Crystal  Space group  Theory  Net moment [μB/atom]
Ag$_7$Cr$_8$NaS$_{32}$Zr$_8$  Fmm2  r2SCAN meta-GGA  0.00
Al$_3$Co$_4$Si  P4/mmm  GGA-PBEsol  0.14